First-principles data

According to DFT-r2SCAN, Be₂Co₃Lu (P6/mmm, No. 191) has a unit cell volume of 72.72 Å³ and a number of formula units Z of 1. According to DFT-PBEsol, LiNbPt₂ (P4/mmm, No. 123) has a unit cell volume of 56.61 Å³, a number of atoms in the cell of 4 and a volume per atom of 14.15 Å³. At the PBEsol+D3(BJ) level, antifluorite K₂Te shows a unit cell volume (Z = 4) of 498.4 Å³ and a volume per atom of 41.53 Å³. At the GFN1-xTB (tight binding) level, Bi2Te3 (R-3m) shows a unit cell volume (hexagonal axes, 15 atoms) of 454.3 Å³.